1. tetragonal CsFeO2 (P41212, No. 92): PBE+U net magnetic moment 0.00 μB per atom
2. tetragonal Ag2InLi2 (P41212, No. 92): r2SCAN net magnetic moment 0.00 μB per atom
3. tetragonal BrFRb (I4/mmm, No. 139): r²SCAN+rVV10 net magnetic moment 0.00 μB per atom
4. Rb3YV2O8 (P-3m1): r2SCAN net magnetic moment 0.00 μB per atom
5. orthorhombic BaMg5Pb3 (Cmcm, No. 63): r2SCAN net magnetic moment 0.00 μB per atom
6. orthorhombic BLiO4Zn2 (Pmc21, No. 26): r2SCAN net magnetic moment 0.00 μB per atom
7. monoclinic O4Rb3Ta (Cm, No. 8): r2SCAN net magnetic moment 0.00 μB per atom
8. MnNbI6 (C2): r²SCAN+U+rVV10 net magnetic moment 0.75 μB per atom